HSE06 with spin–orbit coupling run on YSb3S6 (P21/m) finished: Seebeck coefficient at zero doping and T = 900 K = -294 uV/K
HSE06 with spin–orbit coupling run on ScSbSe₃ (P2₁/m, no. 11) finished: Seebeck coefficient at zero doping and T = 600 K = 86 uV/K, Seebeck coefficient at zero doping and T = 900 K = 68 uV/K
r²SCAN with spin–orbit coupling run on MoP₄ (C2/c, no. 15) (remark: The undoped crystal's own electrons and holes change the coefficient by 10 μV/K or more up to 10²⁰ per cm³ at 300 K, up to 10²⁰ at 600 K and up to 10²⁰ at 900 K, and the second set's often at heavier doping and lower temperature too. Those values, of which some even have their sign reversed, hang on the overlap, and on giving electrons and holes the same relaxation time. r2SCAN can close a real gap. HSE06 gives these bands a gap of 0.03 eV) finished: undoped Seebeck coefficient along the third-best conducting direction at 300 K = -47 uV/K, undoped Seebeck coefficient along the third-best conducting direction at 600 K = -75 uV/K, undoped Seebeck coefficient along the third-best conducting direction at 900 K = -90 uV/K
HSE06 with spin–orbit coupling run on wurtzite InAs (P63mc) finished: thermopower S (undoped, a direction, 300 K) = -515 uV/K, thermopower S (undoped, a direction, 600 K) = -265 uV/K, thermopower S (undoped, a direction, 900 K) = -182 uV/K, Seebeck tensor component Scc at 300 K without doping = -578 uV/K, Seebeck tensor component Scc at 600 K without doping = -288 uV/K, Seebeck tensor component Scc at 900 K without doping = -201 uV/K
HSE06 with spin–orbit coupling run on Ba₃Zn₂As₄ (C2/m, no. 12) finished: Seebeck coefficient at zero doping and T = 300 K = -3 uV/K, Seebeck coefficient at zero doping and T = 600 K = -7 uV/K, Seebeck coefficient at zero doping and T = 900 K = -12 uV/K
HSE06 with spin–orbit coupling run on ordered Hg₀.₅Cd₀.₅Te (Cm, no. 8) finished: Seebeck coefficient along the maximum-conductivity direction at zero doping and T = 300 K = -687 uV/K, Seebeck coefficient along the maximum-conductivity direction at zero doping and T = 600 K = -338 uV/K, Seebeck coefficient along the maximum-conductivity direction at zero doping and T = 900 K = -226 uV/K, Seebeck coeff. (intrinsic, 2nd most conductive direction, 300 K) = -606 uV/K, Seebeck coeff. (intrinsic, 2nd most conductive direction, 600 K) = -310 uV/K, Seebeck coeff. (intrinsic, 2nd most conductive direction, 900 K) = -208 uV/K
HSE06 with spin–orbit coupling run on LaBiOS₂ (P4/nmm, no. 129) finished: thermopower S (undoped, a direction, 600 K) = -142 uV/K, thermopower S (undoped, a direction, 900 K) = -111 uV/K
r²SCAN with spin–orbit coupling run on Ag₂HgGeO₄ (Fmm2, no. 42) (remark: The undoped crystal's own electrons and holes change the coefficient by 10 μV/K or more up to 10²¹ per cm³ at 300 K, up to 10²¹ at 600 K and up to 10²¹ at 900 K, and the second set's often at heavier doping and lower temperature too. Those values, of which some even have their sign reversed, hang on the overlap, and on giving electrons and holes the same relaxation time. r2SCAN can close a real gap. HSE06 gives these bands a gap of 0.81 eV) finished: Seebeck coefficient at zero doping and T = 300 K = -20 uV/K, Seebeck coefficient at zero doping and T = 600 K = -47 uV/K, Seebeck coefficient at zero doping and T = 900 K = -64 uV/K
r²SCAN with spin–orbit coupling run on Cu₂SnSeS₂ (Cmc2₁, no. 36) (remark: The undoped crystal's own electrons and holes change the coefficient by 10 μV/K or more up to 10¹⁹ per cm³ at 300 K, up to 10²⁰ at 600 K and up to 10²⁰ at 900 K, and the second set's often at heavier doping and lower temperature too. Those values, of which some even have their sign reversed, hang on the gap, and on giving electrons and holes the same relaxation time. r2SCAN usually makes a gap too narrow. HSE06 gives these bands a gap of 0.60 eV) finished: Seebeck coefficient at zero doping and T = 300 K = -61 uV/K, Seebeck coefficient at zero doping and T = 600 K = -57 uV/K, Seebeck coefficient at zero doping and T = 900 K = -63 uV/K
HSE06 with spin–orbit coupling run on SrIn₂ (P6₃/mmc, no. 194) finished: Seebeck coefficient at zero doping and T = 300 K = -22 uV/K, Seebeck coefficient at zero doping and T = 600 K = -40 uV/K, Seebeck coefficient at zero doping and T = 900 K = -52 uV/K
r²SCAN with spin–orbit coupling run on Sr₅Si₃ (I4/mcm, no. 140) (remark: The undoped crystal's own electrons and holes change the coefficient by 10 μV/K or more up to 10²¹ per cm³ at 300 K, up to 10²¹ at 600 K and up to 10²¹ at 900 K, and the second set's often at heavier doping and lower temperature too. Those values hang on the overlap, and on giving electrons and holes the same relaxation time. r2SCAN can close a real gap. HSE06 gives these bands no gap) finished: thermopower S (undoped, a direction, 300 K) = 14 uV/K, thermopower S (undoped, a direction, 600 K) = 14 uV/K, thermopower S (undoped, a direction, 900 K) = 4 uV/K, Seebeck tensor component Scc at 300 K without doping = -37 uV/K, Seebeck tensor component Scc at 600 K without doping = -44 uV/K, Seebeck tensor component Scc at 900 K without doping = -37 uV/K
r²SCAN with spin–orbit coupling run on ordered Cd₀.₅Zn₀.₅Se₀.₅S₀.₅ (P3m1, no. 156) (remark: The undoped crystal's own electrons and holes change the coefficient by 10 μV/K or more up to 10¹⁸ per cm³ at 900 K, and the second set's often at heavier doping and lower temperature too. Those values hang on the gap, and on giving electrons and holes the same relaxation time. r2SCAN usually makes a gap too narrow. HSE06 gives these bands a gap of 1.53 eV) finished: Seebeck coefficient at zero doping and T = 600 K = -621 uV/K, Seebeck coefficient at zero doping and T = 900 K = -435 uV/K
HSE06 with spin–orbit coupling run on Ruddlesden-Popper Ba₃Zr₂S₇ (I4/mmm, no. 139) finished: Seebeck coefficient at zero doping and T = 600 K = -790 uV/K, Seebeck coefficient at zero doping and T = 900 K = -554 uV/K
HSE06 with spin–orbit coupling run on BaAg₂GeSe₄ (I222, no. 23) finished: thermopower S (undoped, a direction, 600 K) = 60 uV/K, thermopower S (undoped, a direction, 900 K) = 16 uV/K, undoped b-axis Seebeck coefficient at 600 K = 162 uV/K, undoped b-axis Seebeck coefficient at 900 K = 110 uV/K, Seebeck tensor component Scc at 600 K without doping = -252 uV/K, Seebeck tensor component Scc at 900 K without doping = -180 uV/K
r²SCAN with spin–orbit coupling run on HgZn₂Se₃ (Cc, no. 9) (remark: The undoped crystal's own electrons and holes change the coefficient by 10 μV/K or more up to 10¹⁸ per cm³ at 900 K, and the second set's often at heavier doping and lower temperature too. Those values hang on the gap, and on giving electrons and holes the same relaxation time. r2SCAN usually makes a gap too narrow. HSE06 gives these bands a gap of 1.32 eV) finished: Seebeck coefficient at zero doping and T = 600 K = -517 uV/K, Seebeck coefficient at zero doping and T = 900 K = -338 uV/K
HSE06 with spin–orbit coupling run on LiBeAs (P4/nmm) finished: Seebeck coefficient at zero doping and T = 900 K = 0 uV/K